Simulation summary

When BiCu3S4 (space group Pmn21) is calculated with DFT (r2SCAN), the rms Fermi velocity is 2.13 10⁵ m/s, the ω_p,a is 1.90 eV, the ħω_p,b is 1.90 eV and the plasma frequency for light polarized along c is 2.55 eV.
When LaSb2Te5 (space group P4/nmm) is calculated with DFT (r2SCAN), the rms Fermi velocity is 12.49 10⁵ m/s, the ω_p,a is 8.21 eV, the ħω_p,b is 8.21 eV, the plasma frequency for light polarized along c is 1.46 eV and the ħω_p,max − ħω_p,min (r²SCAN) is 6.74 eV.